{"compound": "MgP", "space_group": "P42/mnm, tetragonal", "method": "r2SCAN shifted to the HSE06 gap", "calculated onset–gap separation (E_onset − E_gap) [eV]": 0.78, "photon energy at which the direct absorption coefficient reaches 10 μm⁻¹ [eV]": 2.79, "α_direct at λ = 589 nm [per μm]": 0.51, "maximum theoretical PV efficiency for a 0.5-micrometer-thick absorber (direct absorption only) [%]": 11.2}
{"compound": "BaFe2Nb2O9", "space_group": "Fmm2, orthorhombic", "method": "r2SCAN+U", "total magnetic moment per atom [μB/atom]": 0.00}
{"compound": "Ti2TaPt", "space_group": "P42/mmc", "method": "DFT (r2SCAN)", "shear elastic modulus [GPa]": 98.0, "Young's modulus E [GPa]": 251, "Poisson coefficient": 0.28, "density [g/cm³]": 12, "incompressibility K [GPa]": 191, "universal elastic anisotropy index": 0.24}
{"compound": "RbNaSrBr4", "space_group": "P21/m, monoclinic", "method": "r2SCAN+rVV10", "formation energy [eV/atom]": -2.05}